DFT results

According to PET-OMAD-S (machine-learned potential), Al3GaSbAs3 (space group R3m) has a conventional cell volume (hexagonal axes) of 584.1 Å³, a number of formula units Z of 3 and a volume per atom of 24.34 Å³.
According to vdW-DF2, La4NiIn3 (space group Pmm2) has a conventional cell volume (Z = 1) of 264.0 Å³.
At the r²SCAN level, Lu2Mg7 (space group R3m) shows a conventional cell volume (hexagonal axes, 54 atoms) of 1319 Å³.
According to r2SCAN+rVV10, WO3(N2O4) (space group Imm2) has a conventional cell volume of 280.4 Å³, a number of formula units Z of 2 and a volume per atom of 14.02 Å³.
According to r2SCAN+rVV10, Cs12O3Cl5 (space group P-62m) has a conventional cell volume (Z = 1) of 755.4 Å³.
At the r²SCAN level, NbRu3Al2 (space group Cmmm) shows a conventional cell volume (Z = 2) of 169.6 Å³ and a volume per atom of 14.14 Å³.
At the GGA-PBEsol level, NaBaSrO6At (space group F-43m) shows a conventional cell volume of 587.1 Å³ and a number of formula units Z of 4.
According to GGA-PBE, Lu3Fe6Ni2Tl (space group P6_3/mmc) has a conventional cell volume of 377.3 Å³, a number of formula units Z of 2 and a volume per atom of 15.72 Å³.